Simulation summary

We ran r2SCAN on Ni4ScZn (space group #216) and found that its mean atomic volume is 12.5 Å³ per atom. We ran HSE06 on KSbSn (space group #166) and found that its theoretical smallest direct gap is 0.74 eV.